DFT results

BeAl2SiN4 (Pc) by TASK -> theoretical excess of the least direct gap over the band gap in TASK 0.13 eV